{"compound": "W2Se3S", "space_group": "Cm", "method": "r2SCAN", "total magnetic moment per formula unit [μB]": 0.00}
{"compound": "SnTaVS6", "space_group": "P-31c, #163", "method": "TM", "remark": "another spin order may be lower", "magnetic moment [μB/formula unit]": 1.31}
{"compound": "Nb4CoRu5", "space_group": "C2/m", "method": "r2SCAN", "magnetic moment [μB per formula unit]": 1.86}
{"compound": "HMnO2", "space_group": "Pnma", "method": "LDA", "net magnetic moment [μB per formula unit]": 0.00}
{"compound": "thallium tellurite (Tl2TeO3)", "space_group": "P-3m1, #164", "method": "r2SCAN", "total spin moment per formula unit [μB]": 0.00}
{"compound": "K2SrTeI2", "space_group": "Ibam, #72", "method": "r²SCAN+rVV10", "net magnetic moment [μB/formula unit]": 0.00}
{"compound": "Tl2Hg3Te4", "space_group": "C2/c, #15", "method": "r²SCAN+rVV10", "net magnetic moment [μB per formula unit]": 0.00}
{"compound": "Mn2CoSn3", "space_group": "Cmmm, #65", "method": "r2SCAN", "total magnetic moment per formula unit [μB]": 8.05}
{"compound": "YFeN2", "space_group": "Pnma", "method": "r2SCAN", "net magnetic moment [μB/formula unit]": 0.00}
{"compound": "Li2SrAg2", "space_group": "I4/mmm, #139", "method": "r2SCAN", "total magnetic moment [μB per formula unit]": 0.00}
{"compound": "Co2NiPt2", "space_group": "Amm2, #38", "method": "HSE06", "remark": "another spin order may be lower", "magnetic moment [μB per formula unit]": 5.67}
{"compound": "Sr2LaGaO5", "space_group": "Fmmm", "method": "HSE06", "magnetic moment per formula unit [μB]": 0.00}
{"compound": "NaCl-type plutonium monoantimonide", "method": "OFR2", "remark": "other calculations of this phase find no net moment", "magnetic moment [μB/formula unit]": 5.00}
{"compound": "Fe3Rh", "space_group": "R-3m, #166", "method": "LDA", "magnetic moment [μB/formula unit]": 7.95}
{"compound": "Pt2NiGa", "space_group": "I4/mmm", "method": "r2SCAN", "remark": "other calculations of this phase find no net moment", "magnetic moment [μB/formula unit]": 0.90}
{"compound": "potassium vanadium trifluoride (KVF3)", "space_group": "P-1, #2", "method": "PBE", "total magnetic moment [μB per formula unit]": 0.00}
{"compound": "CaMg8Be7Te16", "space_group": "I-4, #82", "method": "HSEsol", "total magnetic moment per formula unit [μB]": 0.00}
{"compound": "Au4Al3", "space_group": "R-3m", "method": "r2SCAN", "net magnetic moment [μB/formula unit]": 0.00}
{"compound": "FeNi2Pt6", "space_group": "P42/mnm", "method": "r2SCAN", "total spin moment [μB per formula unit]": 7.13}
{"compound": "Na4H(OH)3", "space_group": "P1, #1", "method": "r²SCAN+rVV10", "total spin moment [μB/formula unit]": 0.00}
{"compound": "SmNi2Sb2", "space_group": "P4/nmm", "method": "r2SCAN", "remark": "4f moments left out", "total spin moment [μB per formula unit]": 0.00}
{"compound": "AlWO4", "space_group": "Immm, #71", "method": "r2SCAN", "total magnetic moment [μB per formula unit]": 0.00}
{"compound": "In5O2", "space_group": "P-3m1, #164", "method": "r2SCAN", "total magnetic moment [μB per formula unit]": 0.00}
{"compound": "FeNi2TeO6", "space_group": "R3, #146", "method": "r2SCAN", "remark": "not the ground state", "total spin moment [μB per formula unit]": 8.05}
{"compound": "Sr2NiRhO6", "space_group": "Fm-3m, #225", "method": "r2SCAN", "magnetic moment [μB/formula unit]": 5.0}
{"compound": "La2Zn3Al", "space_group": "Imm2, #44", "method": "r2SCAN", "net magnetic moment [μB per formula unit]": 1.35}
{"compound": "CrMn2Pd", "space_group": "Fm-3m, #225", "method": "MS-B86bl", "total magnetic moment [μB/formula unit]": 12.57}
{"compound": "Heusler Co2MnSb", "method": "r2SCAN", "magnetic moment per formula unit [μB]": 6.0}
{"compound": "Gd2In", "space_group": "P63/mmc", "method": "r2SCAN", "net magnetic moment [μB/formula unit]": 15.3}
{"compound": "TlHgAsS3", "space_group": "Cmce, #64", "method": "r²SCAN+rVV10", "total spin moment [μB per formula unit]": 0.00}
{"compound": "RaCu9Al4", "space_group": "I4/mcm", "method": "r2SCAN", "magnetic moment [μB per formula unit]": 0.00}
{"compound": "Hf2B3", "space_group": "Cmcm, #63", "method": "r2SCAN", "net magnetic moment [μB per formula unit]": 0.00}